Calculated properties

Calculations on barium iron niobate (Cmmm, #65) with r²SCAN+U yield a cell volume of 538.4 Å³, a number of formula units Z of 4 and a volume per atom of 13.46 Å³.